Calculated properties

We ran DFT (r2SCAN) on IrNb$_{3}$(PO$_{4}$)$_{6}$ (space group R3) and found that its highest longitudinal piezoelectric constant e is 0.23 C/m², its maximum longitudinal piezoelectric coefficient d$_{33}$* is 1.8 pC/N, its maximum shear piezoelectric charge constant is 3.5 pC/N, its hydrostatic piezoelectric strain coefficient (magnitude) is 1.3 pC/N, its maximum longitudinal piezoelectric voltage coefficient is 18.7 mV m/N and its largest squared thickness coupling factor is 0.3 %.

When CrSi$_{2}$N$_{4}$ (space group R3m) is calculated with DFT (r2SCAN), the ρ is 3.88 g/cc, the energy above the lowest-energy combination of other phases is 142 meV per atom and the cohesive energy is 5.52 eV atom⁻¹.

When NaLa$_{2}$Rh$_{3}$PdGe$_{3}$ (space group P-4m2) is calculated with DFT (r2SCAN), the enthalpy of formation is -0.74 eV atom⁻¹.

We ran DFT (r2SCAN) on the MoRu$_{3}$ (10-11) surface (space group P-6m2) (outermost layer Ru, subsurface Ru and Mo) and found that its work function Φ is 4.78 eV.

We ran DFT (r2SCAN) on MnFe$_{3}$Ga$_{2}$ (space group C2/c) and found that its Ga 4p orbital occupancy per atom is 2.6 and its occupied Ga 4p band center relative to the Fermi level is -3.96 eV.

We ran DFT (r2SCAN) on tungsten hemiboride (space group I4/m) and found that its calculated energy gap is 0.00 eV. Experimentally, W2B (I4/mcm) has a band gap of 0 eV (a metal, no gap).

When Hf$_{2}$SbTe$_{2}$ (space group R-3m) is calculated with r2SCAN+rVV10, the modulus of the antimony nuclear quadrupole coupling e²Qq/h is 36.8 MHz, the position of the highest-frequency peak in the antimony NQR spectrum is 11.0 MHz, the principal component of the electric field gradient at the tellurium site is -1.53 ×10²¹ V/m² and the tellurium electric field gradient (EFG) asymmetry parameter is 0.00.

When NbRu$_{3}$Si$_{4}$ (space group R3) (on the lattice of NbCo3Si4) is calculated with optB88-vdW, the average DOS within approximately ±0.2 eV of the Fermi level is 0.488 states/eV per atom.

We ran r2SCAN+rVV10 on CsPdCl$_{3}$ (space group Pm-3m) and found that its separation of the two highest valence bands in the VBM spin channel is 0.00 eV.

We ran r2SCAN+U+rVV10 shifted to the HSE06 gap on RbVBr$_{3}$ (space group P6$_{3}$/mmc) and found that its absorption threshold for vertical transitions at α = 1 μm⁻¹ is 4.22 eV, its calculated absorption onset energy minus bandgap is 0.13 eV, its absorption threshold for vertical transitions at α = 10 μm⁻¹ is 5.13 eV, its direct-transition absorption coefficient α(589 nm) is 0.00 per μm and its ideal PCE at 0.5 μm absorber thickness (direct transitions only) is 0.0 %.

When InGa$_{2}$AlP$_{4}$ (space group P3m1) is calculated with PET-MAD-S 1.6 (machine-learned potential), the minimum optical phonon frequency ω$_{min}$ at the Γ point (imaginary modes negative) is 53.25 cm⁻¹.

When BiFe$_{2}$CmO$_{6}$ (space group Pmc2$_{1}$) is calculated with r2SCAN+U, the Bi 6s orbital occupancy per atom is 1.8, the centre of gravity of the occupied Bi 6s states with respect to the top of the valence band is -8.46 eV, the Bi 6p orbital occupancy per atom is 1.3, the centre of gravity of the occupied Bi 6p states with respect to the top of the valence band is -3.96 eV, the Fe 3d orbital occupancy per atom is 5.7 and the centre of gravity of the occupied Fe 3d states with respect to the top of the valence band is -5.72 eV.

When S vacancy in MgS (space group R3m) (site 3a at 0 0 0.31, in the growth that favours it most) is calculated with r2SCAN with HSE06 band edges, the formation energy (charge +2, Fermi level at VBM) is -3.35 eV, the formation energy (charge +1, Fermi level at VBM) is -0.93 eV, the formation energy (charge 0, Fermi level at VBM) is 1.53 eV, the formation energy (charge -1, Fermi level at VBM) is 6.01 eV and the formation energy (charge -2, Fermi level at VBM) is 11.19 eV.

When the a-La$_{0.5}$Si$_{0.5}$O$_{1.27}$N$_{0.32}$/GaN interface is calculated with r2SCAN with hybrid band edges (remark: a learned potential made the glass; this method failed a lab check: barrier for electrons), the CBO (La$_{0.5}$Si$_{0.5}$O$_{1.27}$N$_{0.32}$ minus GaN) is 2.55 eV.

We ran rev-vdW-DF2 on Ga2SSeTe (space group Pm, No. 6) and found that its cell volume per atom is 24.8 Å^3/atom.

We ran DFT (r2SCAN) on AgS$_{2}$ (space group Cc) and found that its energy above the ground-state hull is 75 meV per atom, its cohesive energy is 2.93 eV atom⁻¹ and its ρ is 4.39 g/cc.

We ran DFT (r2SCAN) on GdNi3Al9 (space group R32) and found that its magnetic moment is 0.00 μ_B/atom.

When the (100) surface of Cs3AgF4 (space group Immm) (6.0 Å film) is calculated with DFT (r2SCAN), the surface energy is 0.39 J m⁻².

We ran hybrid DFT (HSE06) on KSrNpO4 (space group I4mm, No. 107) and found that its calculated energy gap is 2.63 eV.

We ran rVV10 on BiSb$_{3}$Se$_{2}$Te$_{4}$ (space group R3m) and found that its minimum optical phonon frequency ω$_{min}$ at the Γ point (imaginary modes negative) is 18.17 cm⁻¹.

We ran HSE06 + spin-orbit coupling on electron transport in SrHfTeO$_{6}$ (space group P-31c) and found that its absolute Seebeck coefficient S(T = 300 K) at doping level N = 1e+18 cm⁻³ is -446 μV/K, its absolute Seebeck coefficient S(T = 300 K) at doping level N = 1e+19 cm⁻³ is -254 μV/K, its absolute Seebeck coefficient S(T = 300 K) at doping level N = 1e+20 cm⁻³ is -98 μV/K and its absolute Seebeck coefficient S(T = 300 K) at doping level N = 1e+21 cm⁻³ is -31 μV/K.

We ran DFT (r2SCAN) on HfFeB$_{3}$ (space group Cmcm) and found that its Hf 5d partial density of states at the Fermi level per eV per Hf atom is 0.17, its Fe 3d partial density of states at the Fermi level per eV per Fe atom is 0.71 and its B 2p partial density of states at the Fermi level per eV per B atom is 0.040.

We ran r2SCAN+rVV10 on AgCdInS$_{3}$ (space group Cm) (remark: without LO-TO splitting) and found that its top zone-centre optical mode is 340 cm⁻¹.

We ran r2SCAN+rVV10 on Cd(0001) in contact with Ta$_{2}$C(01−12) and found that its work of separation is 2.61 J m⁻², its metal–substrate work of adhesion W$_{a}$ (not exceeding 2σ_metal) is 0.92 J m⁻², its wetting angle θ is 0 ° and its interface spacing is 2.06 Å.

We ran DFT (r2SCAN) on Zr6Sb2P (space group P-62m) and found that its DOS at the Fermi level is 0.88 per eV per atom.

When holes in the valence band of BaAg$_{2}$S$_{2}$ (space group P-3m1) is calculated with HSE06 + spin-orbit coupling, the absolute Seebeck coefficient S(T = 600 K) at doping level N = 1e+18 cm⁻³ is 690 μV/K, the absolute Seebeck coefficient S(T = 600 K) at doping level N = 1e+19 cm⁻³ is 493 μV/K, the absolute Seebeck coefficient S(T = 600 K) at doping level N = 1e+20 cm⁻³ is 303 μV/K and the absolute Seebeck coefficient S(T = 600 K) at doping level N = 1e+21 cm⁻³ is 145 μV/K.

When holes in the valence band of BaAs$_{2}$F$_{8}$ (space group C2/m) is calculated with HSE06 + spin-orbit coupling, the absolute Seebeck coefficient S(T = 300 K) at doping level N = 1e+18 cm⁻³ is 704 μV/K, the absolute Seebeck coefficient S(T = 300 K) at doping level N = 1e+19 cm⁻³ is 506 μV/K, the absolute Seebeck coefficient S(T = 300 K) at doping level N = 1e+20 cm⁻³ is 310 μV/K and the absolute Seebeck coefficient S(T = 300 K) at doping level N = 1e+21 cm⁻³ is 130 μV/K.

We ran r2SCAN+rVV10 shifted to the HSE06 gap on RbInAs (space group C2/m) and found that its calculated absorption onset energy minus bandgap is 0.33 eV, its absorption threshold for vertical transitions at α = 10 μm⁻¹ is 1.90 eV, its direct-transition absorption coefficient α(589 nm) is 14 per μm and its ideal PCE at 0.5 μm absorber thickness (direct transitions only) is 21.3 %.

We ran hybrid DFT (HSE06) on ScAgTe$_{2}$ (space group P-42$_{1}$m) and found that its enthalpy of formation is -0.97 eV atom⁻¹.

We ran r2SCAN + spin-orbit coupling on C14H16F3NO2 (space group P-1) and found that its spin-splitting energy ΔE (VB) is 0.00 meV, its valence-band spin-splitting strength α$_{v}$ is 0.00 eV Å, its spin splitting Δ$_{CB}$ is 0.00 meV and its spin-splitting parameter α of the conduction band is 0.00 eV Å.

We ran DFT (PBEsol) on Ba$_{2}$CdH$_{6}$ (space group P-3m1) and found that its K$_{0}$ is 45 GPa.

When Rb$_{2}$RhS$_{2}$ (space group Immm) is calculated with r2SCAN+rVV10, the a-axis electron effective mass is 0.68 m₀, the conduction-band effective mass along b is 3.7 m₀ and the electron effective mass along c is 7.0 m₀.